DFT results

crystal & space group & functional & result \\
\hline
Ba$_{6}$Ag$_{2}$Al & Fmmm & r2SCAN+rVV10 & layer thickness between outermost atomic planes 3.91 Å; centre-to-centre layer separation in the crystal 7.65 Å; shortest interlayer contact 4.72 Å \\
FeGa$_{2}$S$_{4}$ & P$\bar{3}$m1 & r2SCAN+rVV10 & layer thickness between outermost atomic planes 9.02 Å; strain ε of the layer when freed from the bulk 0.0 %; centre-to-centre layer separation in the crystal 12.18 Å; shortest interlayer contact 3.81 Å \\
LiRhCl4 & P2/m & r2SCAN+rVV10 & layer thickness between outermost atomic planes 2.64 Å; centre-to-centre layer separation in the crystal 5.57 Å; shortest interlayer contact 3.51 Å \\
In(TeO$_{3}$)Br & P2$_{1}$/c & r2SCAN+rVV10 & layer thickness between outermost atomic planes 6.97 Å; centre-to-centre layer separation in the crystal 8.34 Å; shortest interlayer contact 3.60 Å \\